First-principles data

Q: What does MACE-MPA-0 (machine-learned potential) give for orthorhombic SiO<sub>2</sub> (silicon dioxide) (Pna2<sub>1</sub>)?
A: The unit-cell volume (Z = 4) is 188.1 Å³.

Task: estimate the LDA result for hexagonal InN (indium(III) nitride) (P-6m2).
Answer: unit cell volume (2 atoms) 25.32 Å³

Task: estimate the CHGNet 0.3.0 (machine-learned potential) result for monoclinic Ni<sub>3</sub>RuSi<sub>4</sub> (Pm).
Answer: volume of the conventional unit cell 100.8 Å³ and number of atoms in the cell 8

Q: What does PBEsol give for tetragonal ordered Mg<sub>0.2</sub>Zn<sub>0.8</sub>Rh (P4/mmm)?
A: The cell volume is 134.3 Å³, the number of atoms in the cell is 10 and the volume per atom is 13.43 Å³.

Q: What does HSE06+D3 give for rhombohedral Bi<sub>4</sub>Te<sub>3</sub>Se<sub>3</sub> (R3m)?
A: The volume of the conventional unit cell (hexagonal axes) is 889.8 Å³ and the number of formula units Z is 3.

Q: What does r2SCAN give for tetragonal PdNi<sub>8</sub> (I4/mmm)?
A: The volume of the conventional unit cell (Z = 2) is 198.9 Å³.

Task: estimate the PET-OMat-S (machine-learned potential) result for rhombohedral GaMg<sub>2</sub>N (R-3m).
Answer: unit-cell volume (hexagonal axes) 190.0 Å³ and number of formula units Z 3

Q: What does r2SCAN give for orthorhombic Ti<sub>6</sub>Zr<sub>2</sub>N<sub>8</sub>Te (Cmmm)?
A: The unit cell volume (Z = 2) is 460.0 Å³.

Q: What does PET-OMat-S (machine-learned potential) give for tetragonal Ru<sub>5</sub>NbSi<sub>4</sub> (P4/mmm)?
A: The unit cell volume is 133.0 Å³, the number of atoms in the cell is 10 and the volume per atom is 13.30 Å³.

Q: What does r²SCAN+rVV10 give for rhombohedral ordered In<sub>0.5</sub>Ga<sub>0.5</sub>As<sub>0.5</sub>P<sub>0.5</sub> (R3m)?
A: The conventional cell volume (hexagonal axes, 12 atoms) is 288.1 Å³.

Task: estimate the r²SCAN+rVV10 result for Ga4SnSb2Te (I-4).
Answer: cell volume 464.5 Å³, number of atoms in the cell 16 and volume per atom 29.03 Å³

Task: estimate the PBEsol result for AuCrS₂ (#166).
Answer: unit cell volume (hexagonal axes, Z = 3) 219.2 Å³

Task: estimate the r2SCAN result for PbGe3Sn2S2Se4 (Amm2).
Answer: unit cell volume (Z = 2) 603.5 Å³

Task: estimate the MACE-MPA-0+D3(BJ) (machine-learned potential) result for tetragonal FeGa<sub>3</sub> (iron trigallide) (P4<sub>2</sub>/mnm).
Answer: conventional cell volume (Z = 4) 243.9 Å³

Task: estimate the PBE result for trigonal Pb<sub>2</sub>YGe<sub>2</sub> (P-3m1).
Answer: cell volume V 144.8 Å³ and number of atoms in the cell 5

Task: estimate the WC result for cubic perovskite CsHgF3 (Pm-3m).
Answer: unit cell volume (5 atoms) 93.04 Å³